First-principles data

With r2SCAN, we obtain for trigonal FeGaH$_{6}$Na in P312 a formation energy relative to the convex hull of 49 meV atom⁻¹, an energy of cohesion of 2.58 eV atom⁻¹ and a density of 3.17 g/cm³.
With r2SCAN, we obtain for Tl2CaPbO6 in R3 a main component V$_{zz}$ of the EFG tensor at Ca of 1.39 ×10²¹ V/m², a η$_{Q}$(Ca) of 0.00, a Ca NQCC (absolute value) of 1.37 MHz, a highest Ca NQR frequency of 0.294 MHz, a main component V$_{zz}$ of the EFG tensor at Pb of 4.61 ×10²¹ V/m² and a η$_{Q}$(Pb) of 0.00.
Calculations on trigonal I$_{7}$TeZr$_{3}$ in P3m1 with HSE06 yield a magnitude of the largest Zr magnetic moment within atomic spheres of 0.60 μ_B.
Calculations on rhombohedral BaCr$_{2}$O$_{8}$Rb$_{2}$ in R$\bar{3}$m with r2SCAN+U yield a shear modulus of 18 GPa and an elastic modulus (E) of 46 GPa.
Calculations on RaHfF6 in R-3m with r2SCAN yield an electron effective mass for density of states calculations of 0.71 mₑ, a conduction-band effective DOS at room temperature of 1.5e+19 cm^-3, an energy separation between the two lowest conduction bands of 0.48 eV, an effective mass (holes) of 3.6 mₑ, a valence-band density-of-states effective mass of 4.5 mₑ and a 300 K effective density of valence-band states N$_{V}$ of 2.4e+20 cm^-3.
Calculations on Sc3AuGa2 in P4/mmm with r2SCAN yield an avg. Bader charge (Sc) of 1.49 e, an avg. Bader charge (Au) of -1.74 e and an avg. Bader charge (Ga) of -1.36 e.
With r2SCAN, we obtain for tetragonal ordered In$_{0.5}$Al$_{0.5}$N in I$\bar{4}$2d an atomic volume of 12.7 Å³/atom.
Calculations on W3B2 in I41/amd with r2SCAN yield an atomic volume of 11.5 Å³/atom.